LuHBr2 (#194)
functional: r2SCAN+rVV10
unit cell volume: 167.2 Å³
number of atoms in the cell: 8
volume per atom: 20.90 Å³